Calculated properties

Formula & Symmetry & System & Method & Remark & Result \\
\hline
KAg2TaSe4 & Ama2 & (120) facet & r2SCAN+rVV10 & - & specific surface energy 0.19 J/m^2 \\
tetragonal SrTiO3 & - & diffusion of interstitial C, charge state +4 & HSE06 & r2SCAN's value in the smaller cell, where this and the later corrections are taken, differs from the larger cell's by 0.23 eV; this method missed its lab check & migration energy for three-dimensional diffusion 2.17 eV \\
CaMgYTaO6 & F-43m & - & r²SCAN & - & atomic volume 12.0 Å³ per atom \\
K2Tl3InI6 & C2/m & - & r2SCAN+rVV10 & - & EFG tensor eigenvalue V_zz for K -0.03 ×10²¹ V/m²; K-site field-gradient asymmetry parameter 0.39; K NQCC (absolute value) 0.044 MHz; highest ν_NQR(K) 0.022 MHz; EFG tensor eigenvalue V_zz for In 0.039 ×10²¹ V/m²; In-site field-gradient asymmetry parameter 0.28 \\
ZrNiCuAl & P-6m2 & (11-20) facet, 6.2 Å film & MACE-MPA-0 (machine-learned potential) & - & specific surface energy 1.74 J/m^2 \\
GaMoO3 & C2/c & at 300 K & r2SCAN+U & - & median mean free path of heat carriers 110 nm; median phonon group velocity (heat-carrying modes) 3.1 km s⁻¹; median lifetime of heat-carrying phonons 28 ps \\
Na2YPaS4 & P2/m & - & r²SCAN & - & per-atom electron population of the occupied Y(4d) states 1.8; per-atom electron population of the occupied Pa(6d) states 2.5; per-atom electron population of the occupied Pa(5f) states 1.9; E_F-referenced center of mass of the occupied Pa 5f partial DOS -1.09 eV; per-atom electron population of the occupied S(3p) states 4.8; E_F-referenced center of mass of the occupied S 3p partial DOS -4.19 eV \\
Ti3Co2Sn3 & P-62m & - & r²SCAN & metallic, and in good metals electrons carry most of the heat & ratio of bulk to shear moduli (K/G) 1.76; P-wave velocity V_P 5.24 km s⁻¹; transverse speed of sound 2.98 km s⁻¹; Debye-averaged speed of sound 3.31 km s⁻¹; characteristic Debye temperature Θ 384 K; κ_ph,min 0.95 W/(m·K) \\